{"formula": "TiTa2Mo", "sg": "F-43m", "xc": "r2SCAN+rVV10, from the optical spectrum", "ωp,intra [eV]": 7.71}
{"formula": "Ta3Si2", "sg": "P4/mbm", "xc": "r2SCAN+rVV10, from the optical spectrum", "ωp,intra [eV]": 4.25}